Calculated properties

Task: estimate the DFT (PBEsol) result for cubic K₂GeF₆.
Answer: conventional cell volume (36 atoms) 555.9 Å³

Task: estimate the DFT (PBEsol) result for Au₃Ag₂In₂Sn₃ (space group C2/m).
Answer: conventional cell volume (20 atoms) 451.0 Å³

Task: estimate the DFT (r2SCAN) result for La₂B₄O₉ (space group P1̄).
Answer: conventional cell volume 309.9 Å³ and number of atoms in the cell 30

Task: estimate the DFT (LDA) result for ZrPdHg2 (space group P4/mmm).
Answer: conventional cell volume 74.73 Å³, number of formula units Z 1 and volume per atom 18.68 Å³

Q: What does r²SCAN+rVV10 give for GdClF (space group R3m)?
A: The conventional cell volume (hexagonal axes) is 179.0 Å³ and the number of formula units Z is 3.

Task: estimate the OFR2 result for PtRh₄Ti₅ (space group P4/mmm).
Answer: conventional cell volume (10 atoms) 147.7 Å³

Task: estimate the SevenNet-l3i5 (machine-learned potential) result for Gd6Cu2ZnAg3 (space group I4mm).
Answer: conventional cell volume (Z = 2) 567.3 Å³

Q: What does r²SCAN0 give for Cs₃Sb₂Br₉ (space group P3̄m1)?
A: The conventional cell volume (Z = 1) is 537.6 Å³.

Q: What does DFT (r2SCAN) give for Pd4Ga3Sn (space group P21)?
A: The conventional cell volume is 252.2 Å³, the number of formula units Z is 2 and the volume per atom is 15.76 Å³.

Q: What does DFT (r2SCAN) give for LiIrIn₂ (space group Cmcm)?
A: The conventional cell volume is 319.0 Å³, the number of atoms in the cell is 16 and the volume per atom is 19.94 Å³.

Task: estimate the DFT (r2SCAN) result for Zr₄W (space group I4/m).
Answer: conventional cell volume 216.3 Å³ and number of atoms in the cell 10

Task: estimate the DFT (r2SCAN) result for VWBC (space group Pm).
Answer: conventional cell volume 37.46 Å³ and number of atoms in the cell 4